NiSi2 (Fm-3m) by GAM → lowest optical phonon at the zone centre (negative if imaginary) 367.0 cm⁻¹